{"compound": "BaTi3Ga5", "space_group": "P6/mmm", "method": "r²SCAN", "volume of the conventional unit cell [Å³]": 188.1, "number of formula units Z": 1}
{"compound": "CsCuMoS4", "space_group": "I-4", "method": "r²SCAN", "volume of the conventional unit cell [Å³]": 380.8, "number of formula units Z": 2}
{"compound": "PbSiO4", "space_group": "Pmn21", "method": "AM05", "unit-cell volume [Å³]": 132.4, "number of atoms in the cell": 12}
{"compound": "Nb3PbC", "space_group": "Cmcm", "method": "PET-OMat-S (machine-learned potential)", "unit cell volume (Z = 4) [Å³]": 346.6}
{"compound": "CdSnTe2", "space_group": "P4/mmm", "method": "PET-OMat-S (machine-learned potential)", "unit cell volume [Å³]": 123.1, "number of atoms in the cell": 4}
{"compound": "IrCo2Ga3", "space_group": "P4/mmm", "method": "r²SCAN", "remark": "doubtful", "volume of the conventional unit cell (Z = 1) [Å³]": 74.56}
{"compound": "Mg4PdPt", "space_group": "I422", "method": "r²SCAN", "unit cell volume (Z = 2) [Å³]": 224.8}
{"compound": "Be6P2BiAs", "space_group": "Fmm2", "method": "r²SCAN", "cell volume [Å³]": 604.2, "number of atoms in the cell": 40}
{"compound": "YV2Ga2", "space_group": "I4/mmm", "method": "LDA", "volume of the unit cell (10 atoms) [Å³]": 165.1}
{"compound": "CaZnH4", "space_group": "I-42m", "method": "r²SCAN", "unit cell volume (12 atoms) [Å³]": 140.2, "volume per atom [Å³]": 11.68}
{"compound": "Sn4SSeTe2", "space_group": "P2/m", "method": "rev-vdW-DF2", "cell volume [Å³]": 241.4, "number of atoms in the cell": 8}
{"compound": "marcasite-type OsAs2", "method": "r²SCAN", "volume of the unit cell [Å³]": 102.4, "number of formula units Z": 2}
{"compound": "EuNi2Ga", "space_group": "P63/mmc", "method": "r²SCAN", "cell volume V (8 atoms) [Å³]": 145.4, "volume per atom [Å³]": 18.17}
{"compound": "Na2TaNbO6", "space_group": "Pmm2", "method": "r²SCAN", "volume of the unit cell [Å³]": 123.8, "number of formula units Z": 1, "volume per atom [Å³]": 12.38}
{"compound": "GaGe2Sb", "space_group": "I-42d", "method": "r2SCAN+rVV10", "volume of the conventional unit cell [Å³]": 411.0, "number of atoms in the cell": 16}
{"compound": "BeHg3S4", "space_group": "I-42m", "method": "HSE06", "conventional cell volume (16 atoms) [Å³]": 357.2}
{"compound": "BaHgO2", "space_group": "P63/mmc", "method": "r²SCAN", "unit-cell volume (8 atoms) [Å³]": 184.9}
{"compound": "ScHf2Rh3", "space_group": "P4/mmm", "method": "r²SCAN", "unit cell volume [Å³]": 102.3, "number of formula units Z": 1, "volume per atom [Å³]": 17.05}
{"compound": "Y2TaNbGe2", "space_group": "P-4m2", "method": "r²SCAN", "cell volume [Å³]": 127.0, "number of formula units Z": 1, "volume per atom [Å³]": 21.16}
{"compound": "Zr2TaNbO8F2", "space_group": "P2", "method": "r²SCAN", "unit-cell volume [Å³]": 186.0, "number of formula units Z": 1}
{"compound": "Ga8P7As", "space_group": "R3", "method": "PBEsol", "cell volume V (hexagonal axes) [Å³]": 894.7, "number of formula units Z": 3}
{"compound": "zinc-blende AlP", "space_group": "F-43m", "method": "GFN1-xTB (tight binding)", "volume of the conventional unit cell [Å³]": 172.0, "number of atoms in the cell": 8}
{"compound": "HoIrB2", "space_group": "Pnma", "method": "PBE", "volume of the conventional unit cell [Å³]": 200.0, "number of atoms in the cell": 16, "volume per atom [Å³]": 12.50}
{"compound": "Ge3Si2C", "space_group": "P3m1", "method": "PET-OMat-S (machine-learned potential)", "cell volume V [Å³]": 111.5, "number of formula units Z": 1, "volume per atom [Å³]": 18.59}